First-principles data

At the SevenNet-l3i5 (machine-learned potential) level, rhodochrosite (CMnO3) (R-3c, #167) shows a cell volume V (hexagonal axes) of 323.2 Å³ and a number of formula units Z of 6.
At the r2SCAN level, monoclinic Sc6Cu2O (scandium copper oxide) (P2_1/c, #14) shows a cell volume V (18 atoms) of 327.4 Å³.